First-principles data

Within r²SCAN, orthorhombic Li<sub>3</sub>NbO<sub>3</sub> (space group Pmn2<sub>1</sub>, no. 31) (spin-restricted) is found to have a cell volume per atom of 9.3 Å³ per atom.
Within HSE, the (110) surface of V2Cr2GaSe8 (space group Imm2) (5.0 Å film) (remark: doubtful: this k-mesh is coarse for a metal) is found to have a surface electron affinity χ of 5.09 eV.